r2SCAN meta-GGA gives Zr5ZnSn3 (space group Cmcm, orthorhombic) a magnetic moment of 0.00 μB per formula unit.

r2SCAN meta-GGA predicts that Ca7Al4Ge6 (space group Cmmm, orthorhombic) has a magnetic moment of 0.00 μB per formula unit.

HSE06 hybrid DFT gives Cs3BiTeO6 (space group R3m, rhombohedral) a magnetic moment of 0.00 μB per formula unit.

r²SCAN+rVV10 predicts that Na2HfCl6 (space group R-3) has a magnetic moment of 0.00 μB per formula unit.

r2SCAN meta-GGA gives Mo2SbS2 (space group P21/m) a magnetic moment of 0.00 μB per formula unit.

r²SCAN+U+rVV10 gives MnSnVCl6 (space group P-31c, trigonal) a magnetic moment of 0.00 μB per formula unit.

MS2 predicts that fluorite UO2 (remark: in its own antiferromagnetic order) has a magnetic moment of 0.00 μB per formula unit.

r2SCAN meta-GGA predicts that Sc11Pd4In9 (space group Cmmm) has a magnetic moment of 0.70 μB per formula unit.

WC gives MnB (space group Cmcm) a magnetic moment of 1.73 μB per formula unit.

rev-vdW-DF2 predicts that BaI2 (space group P-3m1, trigonal) has a magnetic moment of 0.00 μB per formula unit.

r2SCAN meta-GGA predicts that LuPSe (space group Pnma, orthorhombic) has a magnetic moment of 0.00 μB per formula unit.

HSE06 hybrid DFT predicts that Mn4Bi3 (space group C2/m, monoclinic) (remark: another spin order may be lower) has a magnetic moment of 15.73 μB per formula unit.

r²SCAN+rVV10 predicts that In3Te (space group R-3m, rhombohedral) has a magnetic moment of 0.00 μB per formula unit.

r²SCAN+rVV10 gives BaAl2SiS6 (space group Cc) a magnetic moment of 0.00 μB per formula unit.

r²SCAN+rVV10 gives NaCuO2 (space group C2/m, monoclinic) a magnetic moment of 0.00 μB per formula unit.

r²SCAN+rVV10 predicts that Sc3AsO6 (space group P21/c) has a magnetic moment of 0.00 μB per formula unit.